Simulation summary

Rb2ScGaBr6 (R-3) by r2SCAN+rVV10 -> abs(C_Q) for Sc 1.49 MHz, highest zero-field quadrupole resonance frequency of the Sc nuclei 0.319 MHz, electric field gradient (EFG) V_zz at gallium nuclei 0.73 ×10²¹ V/m², asymmetry parameter of the electric field gradient at Ga 0.00, abs(C_Q) for Ga 3.03 MHz, highest zero-field quadrupole resonance frequency of the Ga nuclei 1.52 MHz
C4H8N2OS (#14) by r2SCAN+rVV10 -> abs(C_Q) for S 34.5 MHz, highest zero-field quadrupole resonance frequency of the S nuclei 18.5 MHz
potassium manganate(V) (K3MnO4) (#121) by r2SCAN+U -> abs(C_Q) for O 4.74 MHz, highest zero-field quadrupole resonance frequency of the O nuclei 1.40 MHz
C13H12ClNO (P21) by r2SCAN+rVV10 -> abs(C_Q) for N 1.53 MHz, highest zero-field quadrupole resonance frequency of the N nuclei 1.52 MHz, electric field gradient (EFG) V_zz at chlorine nuclei 3.39 ×10²¹ V/m², asymmetry parameter of the electric field gradient at Cl 0.66, abs(C_Q) for Cl 6.69 MHz, highest zero-field quadrupole resonance frequency of the Cl nuclei 3.58 MHz
BaMg2Pd3 (P6/mmm) by r2SCAN meta-GGA -> abs(C_Q) for Mg 10.2 MHz, highest zero-field quadrupole resonance frequency of the Mg nuclei 3.07 MHz, electric field gradient (EFG) V_zz at palladium nuclei -9.77 ×10²¹ V/m², asymmetry parameter of the electric field gradient at Pd 0.41, abs(C_Q) for Pd 156 MHz, highest zero-field quadrupole resonance frequency of the Pd nuclei 45.4 MHz
Cs3La3PuO8 (R-3m) by r2SCAN+U -> abs(C_Q) for La 123 MHz, highest zero-field quadrupole resonance frequency of the La nuclei 26.3 MHz
Ga5Mn2V (#139) by r2SCAN meta-GGA -> abs(C_Q) for Mn 35.8 MHz, highest zero-field quadrupole resonance frequency of the Mn nuclei 10.7 MHz
Ca2HfTiN4 (P2/m) by r2SCAN meta-GGA -> abs(C_Q) for Ti 5.66 MHz, highest zero-field quadrupole resonance frequency of the Ti nuclei 1.11 MHz
In2BaSb2 (#194) by r2SCAN+rVV10 -> abs(C_Q) for In 163 MHz, highest zero-field quadrupole resonance frequency of the In nuclei 27.1 MHz, electric field gradient (EFG) V_zz at antimony nuclei -13.2 ×10²¹ V/m², asymmetry parameter of the electric field gradient at Sb 0.00, abs(C_Q) for Sb 173 MHz, highest zero-field quadrupole resonance frequency of the Sb nuclei 52.0 MHz
Ga2Cu2MgLa (#164) by r2SCAN meta-GGA -> abs(C_Q) for Mg 0.832 MHz, highest zero-field quadrupole resonance frequency of the Mg nuclei 0.250 MHz, electric field gradient (EFG) V_zz at copper nuclei 0.99 ×10²¹ V/m², asymmetry parameter of the electric field gradient at Cu 0.00, abs(C_Q) for Cu 5.29 MHz, highest zero-field quadrupole resonance frequency of the Cu nuclei 2.65 MHz
InV4GeN2 (#187) by r2SCAN meta-GGA -> abs(C_Q) for Ge 93.3 MHz, highest zero-field quadrupole resonance frequency of the Ge nuclei 15.6 MHz, electric field gradient (EFG) V_zz at nitrogen nuclei -0.12 ×10²¹ V/m², asymmetry parameter of the electric field gradient at N 0.00, abs(C_Q) for N 0.059 MHz, highest zero-field quadrupole resonance frequency of the N nuclei 0.044 MHz
AlTi3Zr2 (#190) by r2SCAN meta-GGA -> abs(C_Q) for Ti 24.6 MHz, highest zero-field quadrupole resonance frequency of the Ti nuclei 5.27 MHz, electric field gradient (EFG) V_zz at aluminum nuclei -0.80 ×10²¹ V/m², asymmetry parameter of the electric field gradient at Al 0.00, abs(C_Q) for Al 2.82 MHz, highest zero-field quadrupole resonance frequency of the Al nuclei 0.847 MHz
Sr2Au4Ge3Bi (#115) by r2SCAN meta-GGA -> abs(C_Q) for Bi 271 MHz, highest zero-field quadrupole resonance frequency of the Bi nuclei 45.2 MHz
Sc2Co5ZnB2 (P4/mbm) by r2SCAN meta-GGA -> abs(C_Q) for Zn 4.78 MHz, highest zero-field quadrupole resonance frequency of the Zn nuclei 1.43 MHz, electric field gradient (EFG) V_zz at boron nuclei 0.19 ×10²¹ V/m², asymmetry parameter of the electric field gradient at B 0.28, abs(C_Q) for B 0.190 MHz, highest zero-field quadrupole resonance frequency of the B nuclei 0.096 MHz
LuZrGe4 (Amm2) by r2SCAN meta-GGA -> abs(C_Q) for Zr 6.72 MHz, highest zero-field quadrupole resonance frequency of the Zr nuclei 1.85 MHz
GaPtIrTi (#119) by r2SCAN meta-GGA -> abs(C_Q) for Ga 8.11 MHz, highest zero-field quadrupole resonance frequency of the Ga nuclei 4.06 MHz
Nb2CaN4 (#63) by r2SCAN meta-GGA -> abs(C_Q) for Nb 26.4 MHz, highest zero-field quadrupole resonance frequency of the Nb nuclei 4.38 MHz
Ba2Ag6AuZn (C2/m) by r2SCAN meta-GGA -> abs(C_Q) for Zn 16.5 MHz, highest zero-field quadrupole resonance frequency of the Zn nuclei 4.93 MHz
ScTi2Co2 (I4/mmm) by r2SCAN meta-GGA -> abs(C_Q) for Ti 20.5 MHz, highest zero-field quadrupole resonance frequency of the Ti nuclei 4.40 MHz, electric field gradient (EFG) V_zz at cobalt nuclei -0.52 ×10²¹ V/m², asymmetry parameter of the electric field gradient at Co 0.00, abs(C_Q) for Co 5.26 MHz, highest zero-field quadrupole resonance frequency of the Co nuclei 1.13 MHz
Pd3NiTi2HfAs4 (#6) by r2SCAN meta-GGA -> abs(C_Q) for Ni 13.4 MHz, highest zero-field quadrupole resonance frequency of the Ni nuclei 6.73 MHz
AlZr4GeC2 (#187) by r2SCAN meta-GGA -> abs(C_Q) for Ge 107 MHz, highest zero-field quadrupole resonance frequency of the Ge nuclei 17.8 MHz, electric field gradient (EFG) V_zz at carbon nuclei 0.15 ×10²¹ V/m², asymmetry parameter of the electric field gradient at C 0.00
BiPt3SbSe2 (#12) by r2SCAN meta-GGA -> abs(C_Q) for Sb 86.6 MHz, highest zero-field quadrupole resonance frequency of the Sb nuclei 26.0 MHz, electric field gradient (EFG) V_zz at selenium nuclei 3.84 ×10²¹ V/m², asymmetry parameter of the electric field gradient at Se 0.96
CuNiY2 (#11) by r2SCAN meta-GGA -> abs(C_Q) for Cu 26.2 MHz, highest zero-field quadrupole resonance frequency of the Cu nuclei 13.3 MHz
C17H19NO2S (#9) by r2SCAN+rVV10 -> abs(C_Q) for S 29.7 MHz, highest zero-field quadrupole resonance frequency of the S nuclei 16.4 MHz
WMg2SrN4 (#31) by r2SCAN meta-GGA -> abs(C_Q) for Mg 4.55 MHz, highest zero-field quadrupole resonance frequency of the Mg nuclei 1.36 MHz, electric field gradient (EFG) V_zz at tungsten nuclei -14.2 ×10²¹ V/m², asymmetry parameter of the electric field gradient at W 0.48
Pt3NiSr2Ge4 (#115) by r2SCAN meta-GGA -> abs(C_Q) for Ni 1.52 MHz, highest zero-field quadrupole resonance frequency of the Ni nuclei 0.759 MHz
NiMgCaH4 (#198) by r2SCAN meta-GGA -> abs(C_Q) for Mg 13.4 MHz, highest zero-field quadrupole resonance frequency of the Mg nuclei 4.01 MHz, electric field gradient (EFG) V_zz at nickel nuclei -3.01 ×10²¹ V/m², asymmetry parameter of the electric field gradient at Ni 0.00, abs(C_Q) for Ni 11.8 MHz, highest zero-field quadrupole resonance frequency of the Ni nuclei 5.89 MHz
Cu2PtSc (#59) by r2SCAN meta-GGA -> abs(C_Q) for Cu 9.44 MHz, highest zero-field quadrupole resonance frequency of the Cu nuclei 4.80 MHz
Mg2Co5AlB2 (P4/mbm) by r2SCAN meta-GGA -> abs(C_Q) for Al 1.88 MHz, highest zero-field quadrupole resonance frequency of the Al nuclei 0.563 MHz, electric field gradient (EFG) V_zz at boron nuclei 0.26 ×10²¹ V/m², asymmetry parameter of the electric field gradient at B 0.04, abs(C_Q) for B 0.258 MHz, highest zero-field quadrupole resonance frequency of the B nuclei 0.129 MHz
NpInHgI6 (#149) by r2SCAN+U -> abs(C_Q) for I 568 MHz, highest zero-field quadrupole resonance frequency of the I nuclei 158 MHz
TaInSrO5 (#15) by r2SCAN meta-GGA -> abs(C_Q) for In 113 MHz, highest zero-field quadrupole resonance frequency of the In nuclei 18.7 MHz, electric field gradient (EFG) V_zz at tantalum nuclei -13.7 ×10²¹ V/m², asymmetry parameter of the electric field gradient at Ta 0.91, abs(C_Q) for Ta 1047 MHz, highest zero-field quadrupole resonance frequency of the Ta nuclei 204 MHz
SnGa2In2 (#12) by r2SCAN meta-GGA -> abs(C_Q) for Ga 19.4 MHz, highest zero-field quadrupole resonance frequency of the Ga nuclei 10.2 MHz, electric field gradient (EFG) V_zz at tin nuclei 2.96 ×10²¹ V/m², asymmetry parameter of the electric field gradient at Sn 0.44